| Crystal | Space group | Case | Functional | Remark | Result | lab value |
|---|---|---|---|---|---|---|
| TlTmSe2 | R-3m | - | r2SCAN+rVV10 | 4f levels left out | energy above the convex hull 0.0 meV/atom; crystal density 7.97 g/cm³; formation energy per atom including spin-orbit coupling -1.564 eV per atom | - |
| Fe3PdPt2 | #74 | - | r²SCAN | - | logarithmic volume derivative of the magnetic moment 0.38; B 204 GPa | - |
| post-perovskite MgGeO3 | Cmcm | - | r²SCAN | - | energy above the convex hull 140 meV/atom; cohesive energy per atom 5.03 eV per atom; crystal density 5.29 g/cm³ | MgGeO3 (ilmenite, R-3): density 4.97 g/cm³ |
| CoSi2 (110)/RbSmO2 (10-14) interface, fit 3 | - | - | r2SCAN+rVV10 | - | d_min (film–substrate) 1.67 Å; dipole potential step across the interface 2.70 eV | - |
| Sc2S3 | P-1 | interstitial H, in the growth that favours it most | r2SCAN with HSE06 band edges | - | formation energy (charge +1, Fermi level at VBM) -0.05 eV; formation energy (charge -1, Fermi level at VBM) 3.61 eV | - |
| ordered Sc0.125Al0.875N | #8 | Sc-site Zr, under the most favorable growth conditions for the defect | r2SCAN with HSE06 band edges | further charges may be stable | formation energy (charge +1, Fermi level at VBM) -2.28 eV; formation energy (charge -1, Fermi level at VBM) 8.10 eV | - |
| B2 MnPd | Pm-3m | Ag substituting for Mn, 6.25% Ag | PBEsol+DMFT | not the ground state | largest screened d-shell local moment in the paramagnetic phase 4.013 μB; largest instantaneous d-shell moment m_inst 4.086 μB | - |
| YSeF | #63 | (110) surface | r²SCAN | - | specific surface energy 0.5 J m-2 | - |
| Ba2Ga7Al | P-4m2 | - | r²SCAN | - | reflectance at 450 nm 64 %; reflectance at 550 nm 58 %; reflectance at 633 nm 58 %; reflectance at 650 nm 57 % | - |
| Na2BaPbBr6 | R3 | - | r2SCAN+rVV10 | - | nearest-neighbour bond length d(Na–Br) 2.88 Å; nearest-neighbour bond length d(Pb–Br) 3.03 Å; nearest-neighbour bond length d(Ba–Br) 3.18 Å | - |
| Ti2IrCu5 | #21 | - | PET-OMat-S (machine-learned potential) | - | lowest Γ-point phonon frequency excluding acoustic modes (imaginary reported as negative) 85.90 cm⁻¹ | - |
| Bi2Ga2Al2O9 | Pbam | at 300 K | r²SCAN | - | κL,a 5.4 W/m-K; lattice thermal conductivity along the b axis 6.1 W/m-K; c-axis lattice thermal conductivity 7.7 W/m-K | - |
| Ba4NiSbO8 | Cmmm | - | PBEsol | - | volume per atom 15 Å^3/atom | - |
| cubic N2O4 | #204 | - | r2SCAN+rVV10 | - | electron DOS effective mass 13 m₀; electron effective density of states (Nc) at room temperature 1.2e+21 cm⁻³; energy separation to the next conduction band 0.00 eV; effective hole mass 2.6 m₀; hole DOS mass mdh 4.4 m₀; Nv at room temperature 2.3e+20 cm⁻³ | - |
| W3O8 | #65 | - | r²SCAN | - | heat of formation -2.2 eV per atom | W3O8 (phase not stated): formation enthalpy -2270 kJ/mol |
| ordered NaIn0.5Ga0.5Te2 | #82 | - | PBEsol | - | hole conductivity effective mass (directional harmonic mean) 0.385 m₀; G_Hill 5.35 GPa; Young's modulus E in the Hill approximation 14.77 GPa; C11 40.26 GPa; C12 20.13 GPa | - |
| C7H4I2Se | #11 | - | PET-MAD-S 1.6+D3(BJ) (machine-learned potential) | without LO-TO splitting | ω_max(Γ) 3170 cm⁻¹ | - |
| CHA-type SiO2 | - | - | r²SCAN | - | rms vibrational amplitude of silicon along a single axis at T = 298 K 0.090 Å; rms vibrational amplitude of oxygen along a single axis at T = 298 K 0.142 Å | - |
| amorphous Si2N2O | - | N vacancy, ⟨…⟩ over sites | HSE06 | this method missed its lab check in oxides; a learned potential made the glass; only 2 of 12 sites gave a value | unrelaxed charge transition level from E_VBM, +1 → +2 in the +1 geometry -1.65 eV; vertical transition level (+1 → +2), depth below the conduction band minimum 6.12 eV | - |
| AgMg2F5 | #63 | hole transport | HSE06 + spin-orbit coupling | - | maximum power factor divided by relaxation time at room temperature 15 ×10¹⁰ W/(m K² s); maximum power factor divided by relaxation time at 600 K 24 ×10¹⁰ W/(m K² s); maximum power factor divided by relaxation time at 900 K 28 ×10¹⁰ W/(m K² s) | - |
| Tb3Ni6Al2 | Im-3m | - | r²SCAN | - | D(EF) 0.59 per eV per atom | - |
| VMo | Cmmm | - | r²SCAN | - | shear modulus G 74.8 GPa; tensile modulus 203 GPa; Poisson coefficient 0.36; crystal density 8.47 g/cm³; B 234 GPa; universal anisotropy factor AU 1.2 | - |
| Na(CH4ON2)Cl·H2O | #5 | hole transport | r2SCAN + spin-orbit coupling | The holes are so heavy that they may hop rather than move in bands, which the calculation assumes | absolute Seebeck coefficient S(T = 600 K) at doping level N = 1e+18 cm⁻³ 800 μV K⁻¹; absolute Seebeck coefficient S(T = 600 K) at doping level N = 1e+19 cm⁻³ 601 μV K⁻¹; absolute Seebeck coefficient S(T = 600 K) at doping level N = 1e+20 cm⁻³ 403 μV K⁻¹; absolute Seebeck coefficient S(T = 600 K) at doping level N = 1e+21 cm⁻³ 203 μV K⁻¹ | - |
| HgBe3Te4 | I-42m | interstitial H | r2SCAN+rVV10, against HSE06's band edges | - | depth of the donor charge transition level from the CBM 1.24 eV; acceptor energy level EA measured from the top of the valence band 0.69 eV; energy separation between the deepest defect level and the nearest band edge 0.69 eV; ΔE_form(H_i, q = +1) at the VBM 1.31 eV | - |